Calculated properties

According to r2SCAN meta-GGA, InHf6N3 [No. 11] has a volume of 16.0 Å³/atom.
According to r2SCAN meta-GGA, Ba4AgBi [No. 15] has a volume of 47.7 Å³/atom.
According to r2SCAN meta-GGA, V2CAs MAX phase has a volume of 11.8 Å³/atom.
At the r2SCAN meta-GGA level, Cr2MnGeC6Te2 [No. 156] shows a volume of 16.9 Å³/atom.
At the r2SCAN meta-GGA level, FeOsO4 [No. 13] shows a volume of 11.9 Å³/atom.
At the r2SCAN meta-GGA level, Ti4W [No. 87] shows a volume of 16.9 Å³/atom.
At the r²SCAN+U level, CaNi3(CO3)4 [R32] shows a volume of 10.0 Å³/atom.
At the r2SCAN meta-GGA level, La3MgPt2AuIn2 [No. 38] shows a volume of 24.3 Å³/atom.
At the DFT (PBEsol) level, ZrNb4 [No. 166] shows a volume of 18.3 Å³/atom.
According to r2SCAN meta-GGA, Ta8SiGe3 [P422] has a volume of 16.6 Å³/atom.
At the r²SCAN+rVV10 level, Li4Pa3NpTe8 [No. 166] shows a volume of 28.8 Å³/atom.
At the DFT (PBEsol) level, Mo4VN4 [No. 87] shows a volume of 10.2 Å³/atom.
At the r2SCAN meta-GGA level, Tc5RuSb [No. 11] shows a volume of 16.4 Å³/atom.
According to r²SCAN+rVV10, Sr(OH)2·H2O [No. 26] has a volume of 9.2 Å³/atom.
At the r2SCAN meta-GGA level, Sr2Pd3Zn2 [No. 12] shows a volume of 21.4 Å³/atom.
According to SevenNet-0 (machine-learned potential), ScTaO4 [Cmmm] (+2% uniaxial strain along [010]) has a volume of 12.4 Å³/atom.
At the HSE06 hybrid DFT level, MgHfNi2 [Fm-3m] shows a volume of 14.8 Å³/atom.
At the r²SCAN-L level, Al5Ag [No. 51] shows a volume of 16.4 Å³/atom.
According to r²SCAN+rVV10, C14H14IN3 [No. 2] has a volume of 10.0 Å³/atom.
At the r2SCAN meta-GGA level, Zr3Rh2IrAl3 [No. 189] shows a volume of 17.2 Å³/atom.
According to PBEsol+D3(BJ), LiNbO3-type ZnSnO3 (under uniaxial strain of +0.75% in the [0001] direction) has a volume of 11.2 Å³/atom.
At the r2SCAN meta-GGA level, K2B12F12 [No. 15] shows a volume of 12.8 Å³/atom.
According to r²SCAN+D3(BJ), Zn2SnSiN4 [I-4] (-2% biaxial strain in the (001) plane) has a volume of 11.4 Å³/atom.
At the HSE06 hybrid DFT level, BaSn2O3 [C2/c] shows a volume of 21.0 Å³/atom.
According to r2SCAN meta-GGA, K2FeGeTe4 [No. 121] (under uniaxial strain of +1% in the [001] direction) has a volume of 33.1 Å³/atom.
According to HSE06 hybrid DFT, Cd2ZnSe3 [No. 8] has a volume of 27.0 Å³/atom.
At the r2SCAN meta-GGA level, Cr2Mn3Al [No. 123] shows a volume of 11.2 Å³/atom.
At the r2SCAN meta-GGA level, Gd3ScO6 [R-3] shows a volume of 14.7 Å³/atom.
According to r2SCAN meta-GGA, CrRhPd6 [No. 123] ((110) biaxial strain, ε = -1%) (remark: doubtful) has a volume of 14.6 Å³/atom.
According to r2SCAN meta-GGA, Mg2AgAuS4 [No. 65] has a volume of 20.2 Å³/atom.
At the r²SCAN+rVV10 level, SrInAs [Pnma] shows a volume of 28.9 Å³/atom.
According to PET-OMat-S (machine-learned potential), Mn2CoZn [No. 99] has a volume of 12.3 Å³/atom.